First-principles data

Task: estimate the r²SCAN+SOC result for LaAg4 [I4/mmm].
Answer: cell volume V 218.5 Å³ and number of formula units Z 2

Task: estimate the DFT (PBEsol) result for In₂AlP₃ [C2/m, no. 12].
Answer: unit-cell volume (12 atoms) 228.9 Å³